DFT results

Formula & Space group & Theory & Result \\
\hline
BaGa2I4 & C2/m & r2SCAN+rVV10 & ΔE$_{hull}$ 140 meV per atom; cohesion energy 2.99 eV per atom; calculated density 4.38 g/cm^3; ΔE$_{f}$ with SOC -0.958 eV per atom \\
monoclinic Na$_{2}$BaSi$_{2}$O$_{6}$ & P2$_{1}$, #4 & r²SCAN & ΔE$_{hull}$ 8 meV per atom; cohesion energy 5.64 eV per atom; calculated density 3.60 g/cm^3 \\
monoclinic Rb$_{2}$BaCdBr$_{6}$ (rubidium barium cadmium bromide) & P2$_{1}$/c, #14 & r2SCAN+rVV10 & ΔE$_{hull}$ 57 meV per atom; cohesion energy 3.25 eV per atom; calculated density 4.12 g/cm^3 \\